Calculated properties

- Ba3O6Pu [No. 14]: DFT-r2SCAN net moment per formula unit 0.00 μB
- Cu2FeSnS4 [P-42m]: N12 (remark: other calculations of this phase find no net moment) total spin moment 3.91 μB per formula unit